Calculated properties

Crystal & Space group & Functional & Remark & Result \\
\hline
FeRhSi2 & P4/mmm & r2SCAN meta-GGA & - & unit cell volume (Z = 1) 47.13 Å³ \\
La2YTi3O9 & P-3m1 & DFT (PBE) & - & unit cell volume 182.5 Å³; number of atoms in the cell 15 \\
ZrNi15Si4 & P4/mmm & r2SCAN meta-GGA & - & unit cell volume 217.6 Å³; number of atoms in the cell 20; volume per atom 10.88 Å³ \\
TaCoPtAl5 & Pmm2 & r2SCAN meta-GGA & - & unit cell volume (Z = 1) 115.3 Å³; volume per atom 14.41 Å³ \\
GaPO4 & I-4 & DFT (PBEsol) & - & unit cell volume (Z = 2) 178.9 Å³ \\
Na2AgBi3S6 & C2/m & PET-MAD-S 1.6 (machine-learned potential) & - & unit cell volume (24 atoms) 561.6 Å³ \\
Mg2SnS4 & I-4 & r²SCAN+rVV10 & - & unit cell volume 339.2 Å³; number of atoms in the cell 14 \\
TiCo2Zn & Fm-3m & DFT (PBE) & - & unit cell volume 195.2 Å³; number of formula units Z 4 \\
Ti6C5 & C2/m & r2SCAN meta-GGA & - & unit cell volume (Z = 2) 244.3 Å³; volume per atom 11.10 Å³ \\
Tl2BaSnSe4 & I-42m & r2SCAN meta-GGA & - & unit cell volume (Z = 2) 498.4 Å³; volume per atom 31.15 Å³ \\
MgGeZn3O5 & Imm2 & r2SCAN meta-GGA & - & unit cell volume (20 atoms) 252.4 Å³; volume per atom 12.62 Å³ \\
PtNi3Si4 & P21/m & DFT (PBEsol) & - & unit cell volume 201.6 Å³; number of formula units Z 2 \\
FeNi3 & I4/mmm & MACE-MPA-0 (machine-learned potential) & - & unit cell volume (Z = 2) 89.40 Å³ \\
Co3NiAl4 & Im-3m & PET-OMat-S (machine-learned potential) & - & unit cell volume 187.6 Å³; number of atoms in the cell 16 \\
NaPuMoO4(SO4) & I-4 & r²SCAN+U & - & unit cell volume 307.0 Å³; number of atoms in the cell 24 \\
Rb2TeBr4I2 & I4/m & SCAN & - & unit cell volume 690.4 Å³; number of formula units Z 2 \\
ZrMo2N3 & Immm & DFT (PBEsol) & - & unit cell volume (Z = 2) 126.0 Å³; volume per atom 10.50 Å³ \\
Rh3Ni & Pm-3m & PET-OMat-S (machine-learned potential) & - & unit cell volume 53.51 Å³; number of atoms in the cell 4 \\
TiTa2C3 & C2/m & DFT (PBEsol) & - & unit cell volume (Z = 2) 127.4 Å³; volume per atom 10.62 Å³ \\
ScAl3N4 & Pm-3m & DFT (PBE) & - & unit cell volume (8 atoms) 75.07 Å³; volume per atom 9.384 Å³ \\
Pd2Al5 & P6_3/mmc & r2SCAN meta-GGA & - & unit cell volume 445.2 Å³; number of atoms in the cell 28 \\
Ge2STe & Cm & SevenNet-l3i5 (machine-learned potential) & doubtful: it relaxed to a cell whose proportions differ from the given one's by over 8% & unit cell volume (8 atoms) 200.3 Å³; volume per atom 25.03 Å³ \\
YbPtZnGa & Pnma & r2SCAN meta-GGA & - & unit cell volume (16 atoms) 292.8 Å³ \\
BiSbTe5 & Cm & DFT-LDA & - & unit cell volume 482.7 Å³; number of atoms in the cell 14 \\